Simulation summary

r²SCAN predicts that orthorhombic Ti3Pd5 [Cmmm, no. 65] has a volume of the unit cell of 242.2 Å³ and a number of formula units Z of 2. BEEF-vdW predicts that Co2NiGe3 [C2/m] has a unit-cell volume (12 atoms) of 158.2 Å³. optB86b-vdW gives wurtzite BP [P6_3mc, no. 186] a unit-cell volume (4 atoms) of 46.87 Å³. PET-MAD-S 1.6 (machine-learned potential) gives VB3 [R-3m] a cell volume (hexagonal axes, Z = 6) of 202.8 Å³. r²SCAN gives K2VMnF6 [Fm-3m] a unit-cell volume of 570.8 Å³, a number of atoms in the cell of 40 and a volume per atom of 14.27 Å³. PBE+D3 gives α-As2Te3 [C2/m, no. 12] a volume of the unit cell of 549.8 Å³ and a number of formula units Z of 4. r²SCAN predicts that AlB2-type TaB2 [P6/mmm] has a conventional cell volume of 27.34 Å³, a number of formula units Z of 1 and a volume per atom of 9.112 Å³. MACE-MPA-0 (machine-learned potential) predicts that monoclinic Au3Fe [C2/m, no. 12] has a volume of the conventional unit cell of 134.1 Å³ and a number of formula units Z of 2. GGA-PBEsol predicts that orthorhombic ZnSiN2 [Pna2_1, no. 33] has a unit cell volume of 164.5 Å³ and a number of atoms in the cell of 16. r2SCAN+D3(BJ) predicts that monoclinic C4H3BrN2 [P2_1/c, no. 14] has a volume of the conventional unit cell (40 atoms) of 487.2 Å³ and a volume per atom of 12.18 Å³. EAM (force field) predicts that B11 TiAg [P4/nmm, no. 129] has a unit cell volume (4 atoms) of 70.80 Å³. r2SCAN+rVV10 gives BiCuOSe [P4/nmm] a volume of the conventional unit cell of 136.7 Å³ and a number of formula units Z of 2. r2SCANh predicts that monoclinic SrMg2Ga2N4 [Cm, no. 8] has a cell volume (Z = 2) of 229.3 Å³ and a volume per atom of 12.74 Å³. r²SCAN gives trigonal Cu2InScO4 [P-3m1, no. 164] a unit cell volume of 106.3 Å³, a number of formula units Z of 1 and a volume per atom of 13.28 Å³. MACE-MPA-0 (machine-learned potential) gives D022 HfAl3 [I4/mmm] a cell volume V of 135.0 Å³, a number of formula units Z of 2 and a volume per atom of 16.88 Å³. r2SCAN+U predicts that trigonal Sr2NiMnO6 [P-3m1, no. 164] has a cell volume V of 121.6 Å³ and a number of formula units Z of 1.